Computed values

## SnAlCuAg2 (Fmm2, no. 42)
N12 results
density of states within about 0.4 eV of the Fermi level: 0.382 states/eV per atom

## NbWMoS6 (Cm)
r²SCAN+D3(BJ) results
density of states within about 0.4 eV of the Fermi level: 0.292 states/eV per atom
highest zone-centre vibration of the computed cell: 418.3 cm⁻¹
energy of mixing from W2MoS6 and Nb2MoS6 in the Cm structure: 3.324 meV/atom